The (0 0 1) surface of ZnSr2SbN (space group #11) (terminated by Sr over Sb, from the bulk band edges) was studied in r2SCAN+rVV10, where its surface ionisation energy equals 2.55 eV.
Rh2LaGe (space group #63) was studied in r2SCAN, where its K0 equals 133 GPa.
Within r2SCAN with HSE06 band edges, fluorine substituting for oxygen in V2O5 (space group #9) (crystallographic site 4a located at 0.39, 0.24, 0.61) (remark: further charges may be stable) is found to have a ZPL energy for hole capture by the 0 charge state of 2.62 eV, a relaxation energy for hole capture in charge state 0 of 0.70 eV, an average vibrational quantum for hole capture by a center of charge 0 of 97 meV, a S (Huang–Rhys, lower bound) for h⁺ capture at q = 0 of 7.2, a classical hole capture barrier (q = 0) of 1.33 eV and a vertical emission energy for radiative hole capture by the 0 state of 1.93 eV.
TaSe2 (space group #12) was studied in optB86b-vdW, where its net spin moment equals 0.00 μB per atom.